{"compound": "Sc3ZrS4", "space_group": "P2/c", "method": "r2SCAN", "DOS at E_F [per eV per atom]": 0.51}
{"compound": "orthorhombic Nb₁₂AuAl₃", "space_group": "No. 47", "method": "r2SCAN", "DOS at E_F [per eV per atom]": 1.37}
{"compound": "orthorhombic Fe₂B₇", "space_group": "No. 55", "method": "r2SCAN", "DOS at E_F [per eV per atom]": 0.17}
{"compound": "orthorhombic YNiGe₂", "space_group": "No. 63", "method": "r2SCAN", "DOS at E_F [per eV per atom]": 0.40}
{"compound": "tetragonal Hf₃Rh₄Zn", "space_group": "No. 123", "method": "r2SCAN", "DOS at E_F [per eV per atom]": 0.61}
{"compound": "CaLa3Mn4O12", "space_group": "Pm", "method": "r²SCAN+U", "DOS at E_F [per eV per atom]": 0.088}
{"compound": "orthorhombic Cu₅Si₂", "space_group": "No. 63", "method": "r2SCAN", "DOS at E_F [per eV per atom]": 0.33}
{"compound": "tetragonal MgZr₂Ir₅B₂", "space_group": "No. 127", "method": "r2SCAN", "DOS at E_F [per eV per atom]": 0.25}
{"compound": "rhombohedral La₂Zn₁₇", "space_group": "No. 166", "method": "r2SCAN", "DOS at E_F [per eV per atom]": 0.21}
{"compound": "CaMg9Ag3", "space_group": "C2/m", "method": "r2SCAN", "DOS at E_F [per eV per atom]": 0.45}
{"compound": "Y2Mg3Cu9", "space_group": "C222", "method": "r2SCAN", "DOS at E_F [per eV per atom]": 0.47}
{"compound": "orthorhombic BaPd₂Zn₃", "space_group": "No. 63", "method": "r2SCAN", "DOS at E_F [per eV per atom]": 0.50}